| crystal | space group | system | functional | result |
|---|---|---|---|---|
| Np4 O11 Sc4 | Pm | - | r2SCAN shifted to the HSE06 gap | refractive index (589 nm, 21° from c) 2.58; refractive index n at 23° from [100] (λ = 589 nm) 2.58; principal refractive index at 589 nm approximately along b* 2.99 |
| Pd9 Te2 Ti1 | P4/mmm | - | DFT-r2SCAN | density of states at the Fermi level 0.69 per eV per atom |
| Ag2BeSnSe4 | I-4 | electrons | HSE06 with spin–orbit coupling | maximum power factor divided by relaxation time at 300 K with a Seebeck coefficient magnitude of at least 100 μV/K 1.5 ×10¹⁰ W/(m K² s); maximum power factor divided by relaxation time at 600 K with a Seebeck coefficient magnitude of at least 100 μV/K 4.1 ×10¹⁰ W/(m K² s); maximum power factor divided by relaxation time at 900 K with a Seebeck coefficient magnitude of at least 100 μV/K 14 ×10¹⁰ W/(m K² s) |
| Ba1 Fe2 H6 | P6/mmm | - | DFT-PBEsol | density of states within about 0.2 eV of the Fermi energy 0.237 states/eV per atom; spin polarisation of the electronic states near the Fermi level -47.28 %; shear modulus (VRH average) 37.72 GPa; aggregate Young's modulus Y (VRH) 95.23 GPa; second-order elastic constant C11 136.4 GPa; second-order elastic constant C12 54.76 GPa |
| Ag1 As1 Ir1 O6 | P-31c | - | DFT-r2SCAN | single-crystal elastic constant C11 279 GPa; single-crystal elastic constant C12 145 GPa; single-crystal elastic constant C13 49.4 GPa; single-crystal elastic constant C33 76.0 GPa; single-crystal elastic constant C44 12.9 GPa; single-crystal elastic constant C15 -5.0 GPa |
| Ce1 Rb2 Se4 Sn1 | P2/m | - | r2SCAN+rVV10 | electron effective mass along b 5.7 m0 |
| Cu4 La1 Sc1 | P6/mmm | - | DFT-r2SCAN | single-crystal elastic constant C11 142 GPa; single-crystal elastic constant C12 85.1 GPa; single-crystal elastic constant C13 58.6 GPa; single-crystal elastic constant C33 105 GPa; single-crystal elastic constant C44 13.3 GPa |
| Cd2 Se3 Zn1 | Imm2 | - | r2SCAN+rVV10 | splitting of the top two valence bands 0.00 eV |